When Al₃As₂InP₂ in Pm, No. 6 is calculated with LAK, the volume is 23.5 Å³/atom. We ran SevenNet-0+D3(BJ) (machine-learned potential) on BaGaBi intermetallic in P3m1, No. 156 (remark: doubtful: it relaxed to a cell whose proportions differ from the given one's by over 8%) and found that its volume is 33.2 Å³/atom. We ran DFT-r2SCAN on CaY₄Al₅ intermetallic in P4/mmm, No. 123 and found that its volume is 23.8 Å³/atom. We ran DFT-r2SCAN on Sc₂MgRh₂ intermetallic in P4/mbm, No. 127 and found that its volume is 18.1 Å³/atom. When NbWMo₂ intermetallic in Immm, No. 71 is calculated with DFT-r2SCAN, the volume is 16.2 Å³/atom. When the magnesium silicide MgSi₃ in R-3m, No. 166 is calculated with DFT-r2SCAN, the volume is 19.4 Å³/atom. We ran DFT-r2SCAN on Sr5AuZn2 in I4/mcm and found that its volume is 34.6 Å³/atom. We ran DFT-r2SCAN on the zinc mercury selenide ZnHg₃Se₄ in Amm2, No. 38 and found that its volume is 29.2 Å³/atom.